Computed values

formula; symmetry; system; theory; substitutional energy [eV]
Al9Cu4Ni2; P-3m1; Ag_Ni defect, 1/6 substitution; PBEsol; 2.01